Simulation summary

Within r2SCAN+rVV10, monoclinic selenium monosulfide in C2 is found to have a unit-cell volume (8 atoms) of 217.4 Å³.